Calculated properties

We ran r2SCAN+U and HSE06 on Ag2VO(P2O7) in P21/c, No. 14 and found that its highest polar LO phonon frequency is 1211 cm-1.
When RbScF4 in Cmcm, No. 63 is calculated with r²SCAN, the formation energy per atom is -3.88 eV/atom.
We ran r²SCAN on La2PtNiB2N2 in P-4m2 and found that its basal-plane ρ_e-ph at 300 K is 33.77 micro-ohm cm, its phonon contribution to the c-axis resistivity at 300 K is 37.92 micro-ohm cm, its electron-phonon coupling parameter is 0.708 and its electronic mean free path ℓ at 300 K is 4.532 nm.
When 1T-HfSe2 in P-3m1, No. 164 (ε_[1-100] = -0.8%, uniaxial) is calculated with vdW-DF3-opt1, the lowest optical-branch frequency at the BZ center (negative for an imaginary mode) is 93.94 cm-1.
When La2NiRuB2N2 in P-4m2, No. 115 is calculated with r²SCAN, the CIE 1976 lightness is 73, the a* value is -3, the b* value is 7 and the CIELAB chroma is 8.
We ran r2SCAN+SOC on the point defect V_S× (site 1 of 2) in BaHf4S8 in R-3m, No. 166 (26-atom simulation cell) and found that its DOS within ~0.4 eV of E_F is 0.410 states/eV per atom.
We ran r²SCAN on CaSc3S4 in Cmmm, No. 65 and found that its N_3d(E_F) of Ca in states/(eV·Ca atom) is 0.25, its N_3d(E_F) of Sc in states/(eV·Sc atom) is 1.03 and its N_3p(E_F) of S in states/(eV·S atom) is 0.058.
When Cs3NpO2Cl4 in C2/c, No. 15 is calculated with r2SCAN+rVV10, the energy separation to the next valence band of the same spin is 0.00 eV and the energy distance to the opposite-spin VBM is 1.62 eV.
We ran HSE06 on BaSrSn in F-43m, No. 216 and found that its calculated band gap is 0.73 eV.
When Lu2MoCo2 in Immm, No. 71 is calculated with r²SCAN, the bulk modulus is 114 GPa.
We ran r²SCAN on Y2Pd3ZnGe4 in P-4m2, No. 115 and found that its imaginary dielectric function ε_2 (interband only) at 0.5 eV is 60, its imaginary dielectric function ε_2 (interband only) at 0.75 eV is 49, its imaginary dielectric function ε_2 (interband only) at 1 eV is 26, its imaginary dielectric function ε_2 (interband only) at 1.25 eV is 18, its imaginary dielectric function ε_2 (interband only) at 1.5 eV is 17 and its imaginary dielectric function ε_2 (interband only) at 2 eV is 14.
When Ag5Cu3 in P2/m, No. 10 ((001) biaxial strain, ε = +1.6%) is calculated with PET-OMAD-S (machine-learned potential), the mean atomic volume is 14.8 Å^3/atom.
When Mg4P6N12Te in I-43m is calculated with r²SCAN, the frequency of the strongest IR mode is 1036 cm-1, the intensity of the strongest infrared line is 15088 km/mol, the total IR intensity is 29353 km/mol and the highest polar LO phonon frequency is 1169 cm-1.
We ran r²SCAN on Ba2Zn2In in C2/m, No. 12 and found that its avg. Bader vol. (Ba) is 32.4 Å³, its avg. Bader vol. (Zn) is 30.2 Å³ and its avg. Bader vol. (In) is 33.6 Å³.
We ran r²SCAN on Ca2MnN2 in C2/m, No. 12 and found that its total magnetic moment per atom is 0.00 μB/atom.
When the point defect V_B× in pentahydroborite (CaB2O(OH)6·2H2O) (Wyckoff 2i, x = 0.12, y = 0.82, z = 0.84, boron-rich growth) is calculated with r2SCAN+rVV10, the formation energy is 8.41 eV.
When AgBi2TaO6 in P21/c, No. 14 is calculated with HSE06, the calculated minimum direct energy gap is 3.72 eV, the calculated SOC-corrected band gap is 3.03 eV and the calculated smallest direct gap including spin–orbit coupling (SOC) is 3.54 eV.
When Ba2Ir3PtSb4 in P-4m2, No. 115 is calculated with r²SCAN, the Ba 5p orbital occupancy per atom is 6.0, the occupied Ba 5p band centre relative to E_F is -13.26 eV, the Ir 5d orbital occupancy per atom is 8.3, the occupied Ir 5d band centre relative to E_F is -2.48 eV, the Pt 5d orbital occupancy per atom is 9.2 and the occupied Pt 5d band centre relative to E_F is -3.37 eV.
When KBr(110) with a Li(110) overlayer is calculated with r2SCAN+rVV10 (remark: this method failed a lab check: a work of adhesion's change between two substrates), the work of separation W_sep is 0.34 J/m^2, the adhesion work (no more than twice the surface energy of the metal) is 0.34 J/m^2 and the Young–Dupré contact angle is 112 deg.
We ran HSE06 on S on As's site next to a vacancy of Ga in zinc-blende GaAs in F-43m (remark: shallow levels aren't counted) and found that its highest stable q is 0 e and its minimum stable charge is -2 e.
When double perovskite La2MgSnO6 is calculated with r²SCAN, the √⟨u²⟩ per Cartesian component for La at 0 K is 0.033 angstrom, the √⟨u²⟩ per Cartesian component for Mg at 0 K is 0.048 angstrom, the √⟨u²⟩ per Cartesian component for Sn at 0 K is 0.029 angstrom and the √⟨u²⟩ per Cartesian component for O at 0 K is 0.057 angstrom.
When TaNi4Al3 in R-3m, No. 166 is calculated with r²SCAN, the single-crystal elastic constant C11 is 294 GPa, the single-crystal elastic constant C12 is 129 GPa, the single-crystal elastic constant C13 is 130 GPa, the single-crystal elastic constant C33 is 325 GPa, the single-crystal elastic constant C44 is 67.5 GPa and the single-crystal elastic constant C14 is -37.8 GPa.
We ran r²SCAN on the Ba6Fe8S15(100) surface in I4/m, No. 87 (terminated by half a layer of Ba, with 2 S beneath) and found that its out-of-plane displacement of outer barium atoms (positive away from the slab centre) is -0.25 angstrom.
When Cs2K2TeO5 in P42/mnm, No. 136 is calculated with r²SCAN, the √⟨u²⟩ per Cartesian component for Cs at 298 K is 0.143 angstrom, the √⟨u²⟩ per Cartesian component for K at 298 K is 0.122 angstrom, the √⟨u²⟩ per Cartesian component for Te at 298 K is 0.090 angstrom and the √⟨u²⟩ per Cartesian component for O at 298 K is 0.128 angstrom.